Calculated properties

1. Ga$_2$Sr$_3$N$_4$ (Pnna): r2SCAN+rVV10 unit cell volume (36 atoms) 574.2 Å³
2. ZnPrSbO (P4/nmm): MACE-MPA-0 (machine-learned potential) unit cell volume (Z = 2) 170.3 Å³
3. AlAgSiO$_4$ (I$\bar{4}$): SCAN unit cell volume 188.0 Å³, number of atoms in the cell 14, volume per atom 13.43 Å³
4. HgSnS$_2$ (P3m1): PET-OMat-S (machine-learned potential) unit-cell volume (Z = 1) 123.2 Å³
5. NbCaB$_4$ (P6/mmm): PBEsol cell volume (Z = 1) 61.52 Å³, volume per atom 10.25 Å³
6. PbFCl-type NdSeF: PBEsol cell volume (Z = 2) 112.0 Å³, volume per atom 18.67 Å³
7. AlLaZnIn2 (I-4m2): PBEsol+D3(BJ) conventional cell volume 220.7 Å³, number of formula units Z 2, volume per atom 22.07 Å³
8. CdHgSeTe (R3m): PET-OMat-S (machine-learned potential) unit cell volume (hexagonal axes) 402.6 Å³, number of formula units Z 3, volume per atom 33.55 Å³
9. Na2Hg2IrO6 (C2/m): r2SCAN unit cell volume (22 atoms) 336.2 Å³
10. Cu$_2$CoSc$_3$ (Cmmm): SevenNet-0 (machine-learned potential) cell volume V (Z = 2) 199.1 Å³
11. Ni$_5$Co$_4$Cu$_3$ (Pmm2): SevenNet-0 (machine-learned potential) volume of the conventional unit cell 134.2 Å³, number of atoms in the cell 12
12. MoTiS4 (Cmmm): PET-OMAD-S (machine-learned potential) volume of the unit cell 219.9 Å³, number of formula units Z 2, volume per atom 18.33 Å³
13. zinc-blende AlAs (F-43m): revTPSS volume of the unit cell 183.9 Å³, number of formula units Z 4
14. AuBa$_2$P (R3m): PET-OMat-S (machine-learned potential) unit cell volume (hexagonal axes) 455.4 Å³, number of formula units Z 3
15. Al$_3$GaSbAs$_3$ (Pm): PBEsol unit cell volume 194.8 Å³, number of formula units Z 1
16. PtRb$_2$C$_2$ (P$\bar{3}$m1): PBE volume of the conventional unit cell 135.8 Å³, number of formula units Z 1, volume per atom 27.17 Å³